Calculated properties

## Cu2V2O7 [Fdd2], (120) surface
r2SCAN results
remark: may be polar
surface energy per unit area: 0.59 J m⁻²

## Al3In2As4P [I-4m2]
HSE06 results
computed VBM–CBM gap: 1.78 eV

## Ga2Sc6O [Fm-3m], (111) surface plane, top layer half a layer of O, then Sc3Ga
r2SCAN results
surface energy per unit area: 1.20 J m⁻²

## SnFeLa2O6 [R-3]
r2SCAN+U results
mh (∥ ab): 14 m0
mh* along c: 12 m0

## KBeH3 [P21/c]
r2SCAN results
electron band mass: 1.00 m0

## plumboselite (Pb3O2(SeO3)) [Cmc21], electrons
HSE06+SOC results
Seebeck coefficient at 900 K and a carrier concentration of 1e+18 cm⁻³: -692 μV/K
Seebeck coefficient at 900 K and a carrier concentration of 1e+19 cm⁻³: -495 μV/K
Seebeck coefficient at 900 K and a carrier concentration of 1e+20 cm⁻³: -306 μV/K
Seebeck coefficient at 900 K and a carrier concentration of 1e+21 cm⁻³: -143 μV/K

## InAu5Ba [R-3m]
r2SCAN results
DOS(EF): 0.28 per eV per atom

## SbTe5 [P2/m]
r2SCAN+D4 results
interlayer sliding barrier: 7.90 meV/Å^2
interlayer sliding barrier (at the harder gap if there are two): 7.90 meV/Å^2

## AgPt7 [R-3m]
PBEsol results
computed VBM–CBM gap: 0.00 eV

## PdTiAs [Pnma]
HSE06 results
largest magnitude of the magnetisation integrated over one Ti-centred atomic sphere: 0.83 μ_B

## Sc4SeTe2 [R-3m]
r2SCAN results
atomic volume: 24.6 Å3/atom

## Ga4Ni2CoLa [R-3m]
r2SCAN results
average Bader charge of La: 1.42 e
average Bader charge of Co: -0.19 e
average Bader charge of Ni: -0.54 e
average Bader charge of Ga: -0.04 e

## amorphous Si70Mg30 oxide
a learned potential results
ρ: 2.395 g/cc
atomic number density: 71.924 atoms/nm³
mean coordination number (CN) of cations: 4.185

## Pd2CeSrSb2 [P-3m1]
r2SCAN+rVV10 results
density of states at the Fermi energy including spin-orbit interaction: 0.63 per eV per atom

## NaHf2As3O12 [R-3c], neutral point defect V_Hf, hafnium chemical potential at its upper limit
r2SCAN results
E_f: 18.36 eV

## ScUS3 [Cmcm], at 300 K
r2SCAN results
κL along a: 6.2 W/m·K
lattice thermal conductivity along the b axis: 3.0 W/m·K
LTC along the c-axis: 3.8 W/m·K

## HgMgTh [P-62m]
r2SCAN results
color coordinate L*: 85
redness (a*): 1
CIE 1976 b* coordinate: 5
C* (CIELAB color): 6

## Al3Co2Fe2Si [P4mm], 2/2 superlattice
MACE-MPA-0 (machine-learned potential) results
modulus of rigidity (Hill average): 116.2 GPa
modulus of elasticity (Hill average): 291.4 GPa
highest zone-center phonon frequency of the computed cell: 370.2 cm-1
Poisson's ratio (Voigt–Reuss–Hill average): 0.254
polycrystalline longitudinal sound velocity: 7.495 km s⁻¹
shear sound speed (polycrystalline): 4.302 km s⁻¹

## AuIn2Ni3 [P6/mmm]
MACE-MPA-0 (machine-learned potential) results
lowest q = 0 optical phonon frequency ν_opt (minus sign if imaginary): 15.64 cm-1

## InHgSb [C2/m], keeping the HgBiSb lattice
PBEsol results
computed VBM–CBM gap: 0.00 eV

## NbI4 [Cmc21]
r2SCAN+rVV10 results
electron band mass: 1.80 m0

## Si2BP [R3m]
r2SCAN results
computed VBM–CBM gap: 0.00 eV

## P31c Si3N4(10-10) on F-43m AlAs(110)
r2SCAN+rVV10 with HSE06 band edges results
hole barrier from Si3N4 into AlAs: -2.13 eV
electron barrier from AlAs into Si3N4: 2.04 eV

## TiOI [Pmmn]
r2SCAN+U+rVV10 results
magnetic polarization J: 0.18 T